{"compound": "CsKFeCl4", "space_group": "#4", "method": "r²SCAN+U+rVV10", "unit cell volume [Å³]": 416.8, "number of atoms in the cell": 14}
{"compound": "Cr2IrAu5", "space_group": "#139", "method": "PBEsol", "unit cell volume [Å³]": 253.2, "number of atoms in the cell": 16}